First-principles data

[GGA-PBEsol] SnSr2O4 (space group #138), Cr substituting for Sn (CrSn), 1 in 4: lattice parameter a = 5.687 Å, lattice parameter c = 12.36 Å, average of the 6 shortest interatomic distances from the doping site = 1.932 Å, change in cell volume per atom = -3.433 %
[r²SCAN+rVV10] Bi2Te3 (space group #160), at 600 K: frequency below which phonons contribute 50% of κ_L in 100 nm grains = 27 cm-1, frequency below which phonons contribute 90% of κ_L in 100 nm grains = 89 cm-1